First-principles data

FeMnCl4 in #12 was studied in rVV10, where its unit cell volume (12 atoms) equals 265.0 Å³.

In4NPAs2 in #160 was studied in PET-OMat-S (machine-learned potential), where its volume of the conventional unit cell (hexagonal axes, 24 atoms) equals 605.7 Å³.

Within hybrid DFT (HSE06), K2Pt3S4 in R-3m is found to have a unit-cell volume (hexagonal axes, Z = 3) of 700.9 Å³ and a volume per atom of 25.96 Å³.

Within DFT (r2SCAN), Pt4Co5 in #139 is found to have a unit cell volume (Z = 2) of 236.0 Å³.

Fe3CoB4 in Cm was studied in PET-OMat-S (machine-learned potential), where its conventional cell volume (Z = 2) equals 126.7 Å³ and its volume per atom equals 7.917 Å³.

BiSbTe2Br2 in Pm was studied in optB88-vdW, where its volume of the unit cell equals 212.5 Å³, its number of formula units Z equals 1 and its volume per atom equals 35.42 Å³.

Within r2SCAN+rVV10, ZrTeSe2 in #31 is found to have a unit cell volume (8 atoms) of 208.1 Å³.

Ti2Co3Sn2 in R3m was studied in DFT (PBEsol), where its conventional cell volume (hexagonal axes, Z = 3) equals 309.7 Å³.

Within hybrid DFT (HSE06), Ca2Ge3O8 in #12 is found to have a unit-cell volume (26 atoms) of 302.1 Å³ and a volume per atom of 11.62 Å³.

Ba8HfZrO12 in R-3 was studied in DFT (PBEsol), where its unit cell volume (hexagonal axes) equals 1188 Å³, its number of formula units Z equals 3 and its volume per atom equals 18.00 Å³.

Within r2SCAN+rVV10, PtSi2As4 in #14 is found to have a cell volume V of 277.3 Å³ and a number of formula units Z of 2.

Be11GeSe12 in #162 was studied in DFT (r2SCAN), where its unit cell volume equals 956.2 Å³ and its number of atoms in the cell equals 48.

Within DFT (PBEsol), TaVC in P3m1 is found to have a conventional cell volume (Z = 1) of 36.56 Å³ and a volume per atom of 12.19 Å³.

Within DFT (r2SCAN), VTaGe in #62 is found to have a volume of the unit cell of 181.6 Å³ and a number of formula units Z of 4.

Within DFT (r2SCAN), Bi2CaTe4 in #166 is found to have a cell volume V (hexagonal axes) of 749.3 Å³, a number of atoms in the cell of 21 and a volume per atom of 35.68 Å³.

CuMnO5P in #15 was studied in r2SCANh, where its volume of the conventional unit cell (Z = 4) equals 349.4 Å³ and its volume per atom equals 10.92 Å³.